Q: What does r2SCAN give for La2Zr4Al3C3 [C2/m]?
A: The magnetic moment per formula unit is 0.00 μB.

Q: What does r2SCAN give for the titanium niobium silicide Ti2NbSi6 [Fddd]?
A: The magnetic moment per formula unit is 0.00 μB.

Task: estimate the r2SCAN+rVV10 result for Ga3AsS3 [Cm].
Answer: magnetic moment per formula unit 0.00 μB

Q: What does r2SCAN give for the palladium copper antimonide Pd2CuSb [Fm-3m]?
A: The magnetic moment per formula unit is 0.00 μB.

Q: What does r2SCAN give for the calcium beryllium nitride Ca2BeN2 [C2/m]?
A: The magnetic moment per formula unit is 0.00 μB.

Q: What does PBEsol give for K3CrO4 [I-42m] (remark: other calculations of this phase find no net moment)?
A: The magnetic moment per formula unit is 1.00 μB.

Q: What does r2SCAN give for Li3UO4 [I4/mmm] (remark: other calculations of this phase find no net moment)?
A: The magnetic moment per formula unit is 1.00 μB.

Q: What does MS2 give for the hafnium chromium nitride Hf4CrN5 [I4/m] (remark: doubtful: the cells may be in different spin or electronic states, so their differences needn't come from the stated change; another spin order may be lower)?
A: The magnetic moment per formula unit is 1.83 μB.

Q: What does r2SCAN give for the bismuth tantalum nitride BiTa5N4 [P-6m2]?
A: The magnetic moment per formula unit is 0.00 μB.

Q: What does r2SCAN+rVV10 give for chalcopyrite CuBSe2?
A: The magnetic moment per formula unit is 0.00 μB.

Q: What does r2SCAN give for intermetallic Hf3Ru2Pb2 [I4/mmm]?
A: The magnetic moment per formula unit is 0.00 μB.

Q: What does r2SCAN give for intermetallic CrFe4Co [P4/mmm]?
A: The magnetic moment per formula unit is 11.47 μB.

Task: estimate the RPBE result for Ni2Mo3O8 [P63mc] (remark: in its own antiferromagnetic order).
Answer: magnetic moment per formula unit 0.00 μB

Task: estimate the r2SCAN result for intermetallic BaPd2InSn [P4/nmm].
Answer: magnetic moment per formula unit 0.00 μB

Task: estimate the r2SCAN result for the indium aluminum nitride InAl2N3 [Cmc21].
Answer: magnetic moment per formula unit 0.00 μB

Task: estimate the r2SCAN result for the yttrium silver telluride YAgTe2 [P-421m].
Answer: magnetic moment per formula unit 0.00 μB